Computed values

Calculations on NaHg2O2I [P6_222] with r2SCAN+SOC yield a Seebeck coefficient at zero doping and T = 900 K of -507 uV/K.

With r2SCAN+SOC, we obtain for Ge3TeSe2 [P2_1/m] (remark: The undoped crystal's own electrons and holes change the coefficient by 10 μV/K or more up to 10¹⁸ per cm³ at 300 K, up to 10¹⁹ at 600 K and up to 10²⁰ at 900 K, and the second set's often at heavier doping and lower temperature too. Those values, of which some even have their sign reversed, hang on the gap, and on giving electrons and holes the same relaxation time. r2SCAN usually makes a gap too narrow. HSE06 gives these bands a gap of 0.42 eV) a Seebeck coefficient α (undoped, direction of maximum σ, T = 300 K) of -291 uV/K, a Seebeck coefficient α (undoped, direction of maximum σ, T = 600 K) of -147 uV/K, a Seebeck coefficient α (undoped, direction of maximum σ, T = 900 K) of -86 uV/K, an undoped Seebeck coefficient along the second-best conducting direction at 300 K of -80 uV/K and an undoped Seebeck coefficient along the second-best conducting direction at 600 K of -80 uV/K.

Calculations on Sr2ZnSbN [P2_1/m] with HSE06+SOC yield a Seebeck coefficient at zero doping and T = 600 K of 472 uV/K and a Seebeck coefficient at zero doping and T = 900 K of 346 uV/K.

Calculations on Bi2MgO6 [P42/mnm] with r2SCAN+SOC (remark: The undoped crystal's own electrons and holes change the coefficient by 10 μV/K or more up to 10¹⁹ per cm³ at 300 K, up to 10²⁰ at 600 K and up to 10²⁰ at 900 K, and the second set's often at heavier doping and lower temperature too. Those values, of which some even have their sign reversed, hang on the gap, and on giving electrons and holes the same relaxation time. r2SCAN usually makes a gap too narrow. HSE06 gives these bands a gap of 1.09 eV) yield a Seebeck coefficient at zero doping and T = 300 K of -220 uV/K, a Seebeck coefficient at zero doping and T = 600 K of -144 uV/K and a Seebeck coefficient at zero doping and T = 900 K of -124 uV/K.

Calculations on Ba2SnTe2S2 [P2_1/m] with HSE06+SOC yield a Seebeck coefficient α (undoped, direction of maximum σ, T = 600 K) of -911 uV/K, a Seebeck coefficient α (undoped, direction of maximum σ, T = 900 K) of -700 uV/K, an undoped Seebeck coefficient along the second-best conducting direction at 600 K of 756 uV/K, an undoped Seebeck coefficient along the second-best conducting direction at 900 K of 536 uV/K, an undoped Seebeck coefficient along the third-best conducting direction at 600 K of -114 uV/K and an undoped Seebeck coefficient along the third-best conducting direction at 900 K of -130 uV/K.

With r2SCAN+SOC, we obtain for Ca3Rh8B6 [Fmmm] (remark: The undoped crystal's own electrons and holes change the coefficient by 10 μV/K or more up to 10²¹ per cm³ at 300 K, up to 10²¹ at 600 K and up to 10²¹ at 900 K, and the second set's often at heavier doping and lower temperature too. Those values, of which some even have their sign reversed, hang on the overlap, and on giving electrons and holes the same relaxation time. r2SCAN can close a real gap) an intrinsic Seebeck coefficient along the a axis at 300 K of -3 uV/K, an intrinsic Seebeck coefficient along the a axis at 600 K of -5 uV/K, an intrinsic Seebeck coefficient along the a axis at 900 K of -5 uV/K, an undoped b-axis Seebeck coefficient at 300 K of -3 uV/K, an undoped b-axis Seebeck coefficient at 600 K of -10 uV/K and an undoped b-axis Seebeck coefficient at 900 K of -14 uV/K.

Calculations on CdZnO2 [Pmn21] with HSE06+SOC yield an intrinsic Seebeck coefficient along the a axis at 900 K of -612 uV/K, an undoped b-axis Seebeck coefficient at 900 K of -616 uV/K and a c-axis Seebeck coefficient α_c (undoped, T = 900 K) of -623 uV/K.

With r2SCAN+SOC, we obtain for BiIn2S4 [Imma] (remark: The undoped crystal's own electrons and holes change the coefficient by 10 μV/K or more up to 10²¹ per cm³ at 300 K, up to 10²¹ at 600 K and up to 10²¹ at 900 K, and the second set's often at heavier doping and lower temperature too. Those values, of which some even have their sign reversed, hang on the overlap, and on giving electrons and holes the same relaxation time. r2SCAN can close a real gap. HSE06 gives these bands no gap) a Seebeck coefficient at zero doping and T = 300 K of -3 uV/K, a Seebeck coefficient at zero doping and T = 600 K of -6 uV/K and a Seebeck coefficient at zero doping and T = 900 K of -9 uV/K.

Calculations on Si2TeSe3 [Cm] with r2SCAN+SOC yield a Seebeck coefficient at zero doping and T = 900 K of -438 uV/K.

With HSE06+SOC, we obtain for SrP3 [C2/m] a Seebeck coefficient at zero doping and T = 300 K of -90 uV/K, a Seebeck coefficient at zero doping and T = 600 K of -36 uV/K and a Seebeck coefficient at zero doping and T = 900 K of -26 uV/K.

With r2SCAN+SOC, we obtain for V2MoO8 [Cmm2] (remark: The undoped crystal's own electrons and holes change the coefficient by 10 μV/K or more up to 10¹⁸ per cm³ at 900 K, and the second set's often at heavier doping and lower temperature too. Those values hang on the gap, and on giving electrons and holes the same relaxation time. r2SCAN usually makes a gap too narrow. HSE06 gives these bands a gap of 2.12 eV) an intrinsic Seebeck coefficient along the a axis at 600 K of -694 uV/K, an intrinsic Seebeck coefficient along the a axis at 900 K of -504 uV/K, an undoped b-axis Seebeck coefficient at 600 K of -815 uV/K, an undoped b-axis Seebeck coefficient at 900 K of -441 uV/K, a c-axis Seebeck coefficient α_c (undoped, T = 600 K) of 951 uV/K and a c-axis Seebeck coefficient α_c (undoped, T = 900 K) of 744 uV/K.

Calculations on Li6Nb2O7 [P-1] with r2SCAN+SOC (remark: The undoped crystal's own electrons and holes change the coefficient by 10 μV/K or more up to 10¹⁹ per cm³ at 600 K and up to 10²⁰ at 900 K, and the second set's often at heavier doping and lower temperature too. Those values hang on the gap, and on giving electrons and holes the same relaxation time. r2SCAN usually makes a gap too narrow. HSE06 gives these bands a gap of 1.28 eV) yield an undoped Seebeck coefficient along the third-best conducting direction at 300 K of -510 uV/K, an undoped Seebeck coefficient along the third-best conducting direction at 600 K of -290 uV/K and an undoped Seebeck coefficient along the third-best conducting direction at 900 K of -203 uV/K.